MgRh3Sr3 in Cmcm by DFT (r2SCAN) → distance to the convex hull 0.0 meV/atom, cohesive energy of the solid 3.65 eV atom⁻¹, DOS at EF 0.39 per eV per atom, γ_bare 6.37 mJ/(mol K²), density ρ 5.73 g/cc
Ge2Sr2Zn in C2/m by DFT (r2SCAN) → distance to the convex hull 68 meV/atom, cohesive energy of the solid 3.16 eV atom⁻¹, DOS at EF 0.07 per eV per atom, γ_bare 0.85 mJ/(mol K²), density ρ 5.09 g/cc
gillespite-type CrO10Si4Sr by r2SCAN+U → molar heat capacity at constant volume at 50 K 46 J/(mol K), molar heat capacity at constant volume at 100 K 107 J/(mol K), molar heat capacity at constant volume at 200 K 200 J/(mol K), molar heat capacity at constant volume at 298 K 259 J/(mol K), molar heat capacity at constant volume at 600 K 344 J/(mol K), molar heat capacity at constant volume at 1000 K 376 J/(mol K)
Co2ScSn in P63/mmc by DFT (r2SCAN) → distance to the convex hull 58 meV/atom, cohesive energy of the solid 4.49 eV atom⁻¹, DOS at EF 0.48 per eV per atom, γ_bare 4.48 mJ/(mol K²), density ρ 7.45 g/cc, formation energy E_f calculated with spin–orbit coupling (SOC) -0.306 eV atom⁻¹
H2HfSe in R3m by DFT (r2SCAN) → min. optical phonon freq. at Γ (imag. as negative) 169.4 cm⁻¹, αV/3 (300 K) 7.576 10⁻⁶/K, α⊥c(300 K) 7.764 10⁻⁶/K, linear thermal expansivity along c at room temperature 7.200 10⁻⁶/K, thermodynamic Grüneisen parameter γth at room temperature 1.322, heat capacity Cp at room temperature 57.56 J/(mol K)
HfN5Ti5 in C2/m by DFT (r2SCAN) → vibrational entropy at 50 K 6 J/(mol K), vibrational entropy at 100 K 32 J/(mol K), vibrational entropy at 200 K 110 J/(mol K), vibrational entropy at 298 K 184 J/(mol K), vibrational entropy at 600 K 348 J/(mol K), vibrational entropy at 1000 K 481 J/(mol K)
CoSi2 in P6/mmm by PBEsol+DMFT → γel 10.440 mJ/(mol K²); vs expt.: CoSi2 (Fm-3m): Sommerfeld coefficient = 3.69 mJ/(mol K²) (low-temperature specific heat)
InRh2Si2 in I4/mmm by DFT (r2SCAN) → distance to the convex hull 57 meV/atom, cohesive energy of the solid 5.14 eV atom⁻¹, DOS at EF 0.26 per eV per atom, γ_bare 3.00 mJ/(mol K²), density ρ 7.99 g/cc
Fe2NNiPd in P4/mmm by DFT (r2SCAN) → distance to the convex hull 0.0 meV/atom, cohesive energy of the solid 4.73 eV atom⁻¹, DOS at EF 0.63 per eV per atom, γ_bare 7.40 mJ/(mol K²), density ρ 8.60 g/cc
Co2Sc3Zr2 in C2/m, at 12 GPa by PBEsol+DMFT → γel 20.454 mJ/(mol K²)
Ag3Al2Y in Cmmm by DFT (r2SCAN) → distance to the convex hull 16 meV/atom, cohesive energy of the solid 3.64 eV atom⁻¹, DOS at EF 0.37 per eV per atom, γ_bare 5.22 mJ/(mol K²), density ρ 6.81 g/cc
Ge2Sc2Ta in P4/mbm by DFT (r2SCAN) → distance to the convex hull 101 meV/atom, cohesive energy of the solid 5.43 eV atom⁻¹, DOS at EF 0.35 per eV per atom, γ_bare 4.05 mJ/(mol K²), density ρ 7.43 g/cc, formation energy E_f calculated with spin–orbit coupling (SOC) -0.675 eV atom⁻¹
CaNi6Si4 in P-6m2, element: Ni by r2SCAN, harmonic, at constant volume → r²SCAN-calculated harmonic lattice heat capacity Cv at 298 K 242 J/(mol K)
CoInLa4Te in Cmcm by DFT (r2SCAN) → distance to the convex hull 60 meV/atom, cohesive energy of the solid 4.30 eV atom⁻¹, DOS at EF 0.69 per eV per atom, γ_bare 11.48 mJ/(mol K²), density ρ 6.42 g/cc, formation energy E_f calculated with spin–orbit coupling (SOC) -0.707 eV atom⁻¹
S3Sb4Sc8 in C2/m by r2SCAN, harmonic, at constant volume → r²SCAN-calculated harmonic lattice heat capacity Cv at 298 K 351 J/(mol K)
Ba2InPd4Zn3 in P-4m2 by DFT (r2SCAN) → distance to the convex hull 71 meV/atom, cohesive energy of the solid 3.30 eV atom⁻¹, DOS at EF 0.46 per eV per atom, γ_bare 10.9 mJ/(mol K²), density ρ 7.69 g/cc
Ba2S4V in I4/mmm by DFT (r2SCAN) → distance to the convex hull 89 meV/atom, cohesive energy of the solid 4.76 eV atom⁻¹, DOS at EF 0.36 per eV per atom, γ_bare 6.02 mJ/(mol K²), density ρ 4.37 g/cc
Ag2GaTe3 in Cc by r2SCAN+rVV10 → distance to the convex hull 52 meV/atom, cohesive energy of the solid 2.98 eV atom⁻¹, DOS at EF 0.49 per eV per atom, γ_bare 6.96 mJ/(mol K²), density ρ 6.13 g/cc, formation energy E_f calculated with spin–orbit coupling (SOC) -0.168 eV atom⁻¹
AgPN2 in I-42d by DFT (r2SCAN) → vibrational entropy at 50 K 7.6 J/(mol K), vibrational entropy at 100 K 22.8 J/(mol K), vibrational entropy at 200 K 50.4 J/(mol K), vibrational entropy at 298 K 73.6 J/(mol K), vibrational entropy at 600 K 127.6 J/(mol K), vibrational entropy at 1000 K 174.0 J/(mol K)
AlCdLa in C2/m by a learned potential, harmonic, on a structure that the potential relaxed and DFT didn't → MLIP ratio of the top to the bottom of the first phonon gap (1 if gapless) 1.06, EZP (ML potential) 25.7 meV/atom, S_vib (298 K, MLIP) 116.7 J/(mol K)
HfS8Tl3U3 in R-3m by r2SCAN+rVV10 → distance to the convex hull 63 meV/atom, cohesive energy of the solid 5.17 eV atom⁻¹, DOS at EF 0.17 per eV per atom, γ_bare 6.0 mJ/(mol K²), density ρ 7.14 g/cc, formation energy E_f calculated with spin–orbit coupling (SOC) -1.368 eV atom⁻¹
NiCoP4O12 in C2/c by r2SCAN+U → vibrational entropy at 50 K 16 J/(mol K), vibrational entropy at 100 K 67 J/(mol K), vibrational entropy at 200 K 178 J/(mol K), vibrational entropy at 298 K 279 J/(mol K), vibrational entropy at 600 K 513 J/(mol K), vibrational entropy at 1000 K 720 J/(mol K)
CaPd3B in P21/m by DFT (r2SCAN) → distance to the convex hull 70 meV/atom, cohesive energy of the solid 4.69 eV atom⁻¹, DOS at EF 0.23 per eV per atom, γ_bare 2.70 mJ/(mol K²), density ρ 7.89 g/cc
CoNiSb2Zr2 in I-42d, (110) slab, 4.3 Å film by PBEsol+DMFT → γel 35.712 mJ/(mol K²)
AsPSrZn2 in Pnma by PET-MAD, harmonic, at constant volume, on a structure that the potential relaxed and DFT didn't → constant-volume heat capacity CV at 298 K (MLIP, harmonic approximation) 118.0 J/(mol K)
FeH5Zr2 in P4/ncc by DFT (r2SCAN) → distance to the convex hull 65 meV/atom, cohesive energy of the solid 3.89 eV atom⁻¹, DOS at EF 0.20 per eV per atom, γ_bare 3.68 mJ/(mol K²), density ρ 5.97 g/cc
amorphous As36Ge28S36 by r2SCAN+rVV10 (remark: a learned potential made the glass) → vibrational entropy at room temperature 4.03 k_B per atom, ZPE 35.6 meV/atom
CrCuHfS4 in Imma by DFT (r2SCAN) → molar heat capacity at constant volume at 50 K 35.7 J/(mol K), molar heat capacity at constant volume at 100 K 85.4 J/(mol K), molar heat capacity at constant volume at 200 K 139.3 J/(mol K), molar heat capacity at constant volume at 298 K 156.8 J/(mol K), molar heat capacity at constant volume at 600 K 170.1 J/(mol K), molar heat capacity at constant volume at 1000 K 172.9 J/(mol K)
MoP2V in P63/mmc by PBEsol+DMFT → γel 7.088 mJ/(mol K²)
GeInNbO6 in P42nm by DFT (r2SCAN) → vibrational entropy at 50 K 7.2 J/(mol K), vibrational entropy at 100 K 32.4 J/(mol K), vibrational entropy at 200 K 96.3 J/(mol K), vibrational entropy at 298 K 155.7 J/(mol K), vibrational entropy at 600 K 287.1 J/(mol K), vibrational entropy at 1000 K 396.0 J/(mol K)
amorphous Si0.52Al0.36B0.12O1.76 by r2SCAN+rVV10 (remark: a learned potential made the glass) → vibrational entropy at room temperature 1.66 k_B per atom, ZPE 103 meV/atom
CrMo2W in F-43m by DFT (r2SCAN) → distance to the convex hull 119 meV/atom, cohesive energy of the solid 5.56 eV atom⁻¹, DOS at EF 0.42 per eV per atom, γ_bare 3.92 mJ/(mol K²), density ρ 12.05 g/cc, formation energy E_f calculated with spin–orbit coupling (SOC) 0.121 eV atom⁻¹